Calculated properties

| Crystal | Method | Remark | Result |
|---|---|---|---|
| NbC(100)/1L ZrSe2 junction | r2SCAN+rVV10 | - | unrelaxed work of separation 0.915 J/m²; spacing 2.85 Å; work function of the contact 3.76 eV; change of vacuum level on adding the sheet 1.26 eV |
| PdBi2/1L SnS2 junction | r2SCAN+rVV10 | - | unrelaxed work of separation 0.414 J/m²; spacing 3.204 Å; work function of the contact 3.816 eV; change of vacuum level on adding the sheet 1.319 eV |
| monolayer α-In2Se3 (tetrahedral In down) on W(111) | r2SCAN+rVV10 | the sheet didn't stay whole | unrelaxed work of separation 4.538 J/m²; spacing 1.727 Å; work function of the contact 4.232 eV; change of vacuum level on adding the sheet 1.134 eV |
| monolayer PdSe2 on VS2 | r2SCAN+rVV10 | - | unrelaxed work of separation 0.291 J/m²; spacing 3.11 Å; work function of the contact 5.67 eV; change of vacuum level on adding the sheet -0.294 eV |
| monolayer antimonene on TiN(100) | r2SCAN+rVV10 | - | unrelaxed work of separation 0.609 J/m²; spacing 3.09 Å; work function of the contact 2.822 eV; change of vacuum level on adding the sheet 0.920 eV |
| monolayer phosphorene on Pt(110) | r2SCAN+rVV10 | the sheet didn't stay whole | unrelaxed work of separation 3.851 J/m²; spacing 1.833 Å; work function of the contact 5.406 eV; change of vacuum level on adding the sheet -0.765 eV |
| PdBi2/1L α-In2Se3 (tetrahedral In down) junction | r2SCAN+rVV10 | - | unrelaxed work of separation 0.321 J/m²; spacing 3.369 Å; work function of the contact 3.826 eV; change of vacuum level on adding the sheet 1.668 eV |
| MoSi2(110)/1L HfS2 junction | r2SCAN+rVV10 | - | unrelaxed work of separation 0.767 J/m²; spacing 2.794 Å; work function of the contact 4.169 eV; change of vacuum level on adding the sheet 0.882 eV |
| Pd(110)/1L MoS2 junction | r2SCAN+rVV10 | - | unrelaxed work of separation 1.644 J/m²; spacing 2.149 Å; work function of the contact 4.797 eV |
| Pt(100)/1L GeSe junction | r2SCAN+rVV10 | the sheet didn't stay whole | unrelaxed work of separation 2.691 J/m²; work function of the contact 5.830 eV; change of vacuum level on adding the sheet -1.581 eV |
| Mo(111)/1L antimonene junction | r2SCAN+rVV10 | the sheet didn't stay whole | unrelaxed work of separation 4.15 J/m²; spacing 1.27 Å; work function of the contact 4.16 eV; change of vacuum level on adding the sheet 0.0609 eV |
| Ca2N/1L MoSe2 junction | r2SCAN+rVV10 | - | unrelaxed work of separation 1.50 J/m²; spacing 2.66 Å; work function of the contact 3.58 eV; change of vacuum level on adding the sheet 0.849 eV |
| HfN(100)/1L arsenene junction | r2SCAN+rVV10 | the sheet didn't stay whole | unrelaxed work of separation 1.838 J/m²; spacing 2.826 Å; work function of the contact 2.302 eV; change of vacuum level on adding the sheet 1.619 eV |
| Ru(0001)/1L WSe2 junction | r2SCAN+rVV10 | - | unrelaxed work of separation 1.29 J/m²; spacing 2.45 Å; work function of the contact 5.08 eV; change of vacuum level on adding the sheet -0.785 eV |
| monolayer antimonene on Au(111) | r2SCAN+rVV10 | - | unrelaxed work of separation 1.01 J/m²; spacing 2.55 Å; work function of the contact 5.19 eV; change of vacuum level on adding the sheet -0.894 eV |
| monolayer PdS2 on Ti2CCl2 | r2SCAN+rVV10 | - | unrelaxed work of separation 0.260 J/m²; spacing 3.123 Å; work function of the contact 4.630 eV; change of vacuum level on adding the sheet 0.102 eV |